DFT results

BiCoS (space group P213) by DFT (r2SCAN) → ΔE_hull 157 meV atom⁻¹, cohesion energy 3.50 eV/atom, density 9.43 g/cc, DFT+SOC formation energy -0.152 eV/atom
tetragonal Y-Mg-Pt-Al compound Y2MgPt4Al3 (space group P-4m2) by DFT (r2SCAN) → unscreened free-carrier plasma energy ħω_p 4.41 eV, minimum Drude plasma frequency over polarization directions 3.68 eV, lowest plasmon energy ħω_pl 15.30 eV, plasmonic FOM (−Re ε/Im ε) at 633 nm 0.54, solar absorptance αs (opaque) 37 %, luminous transmittance of a 10 nm thick film 38 %
Rb2HgO2 (space group I4/mmm) by DFT (r2SCAN) → calculated rate of change of the minimum vertical gap with the natural logarithm of volume -1.49 eV, bulk modulus 27.4 GPa
tetragonal manganese aluminum (space group P4/mmm), external pressure of 10 GPa by rVV10 (remark: without LO-TO splitting) → ω_max(Γ) 378 cm^-1